Within GGA-PBEsol, Fe1 Ni1(11$\bar{2}$0) surface [R$\bar{3}$m] (3.7 Å thick) is found to have a surface energy of 2.6 J/m2.

Within r2SCAN meta-GGA, C1 Ru3 Th1(110) surface [Pm$\bar{3}$m] is found to have a surface energy of 2.2 J/m2.

Re1 Ru1 Ti2(110) surface [Fm$\bar{3}$m] (8.8 Å thick) was studied in PET-OMat-S (machine-learned potential), where its surface energy equals 2.6 J/m2.

MoPt2-type VPt$_{2}$(010) surface [Immm] (3.8 Å thick) was studied in r2SCAN meta-GGA (remark: doubtful: it includes the strain energy of another functional's geometry), where its surface energy equals 2.7 J/m2.

beta-SrCN$_{2}$(01$\bar{1}$2) surface was studied in r²SCAN+rVV10, where its surface energy equals 0.5 J/m2.

The (11-20) surface of InAlNSb [P3m1] (3.9 Å film) was studied in r2SCAN meta-GGA (remark: doubtful: it includes the strain energy of another functional's geometry), where its surface energy equals 0.2 J/m2.

Within GGA-PBE, the (11-20) surface of InGaNAs [R3m] (5.7 Å film) is found to have a surface energy of 0.6 J/m2.

B6 Ba2 Mg1 O12(01$\bar{1}$5) surface [R$\bar{3}$] was studied in r²SCAN+rVV10, where its surface energy equals 0.6 J/m2.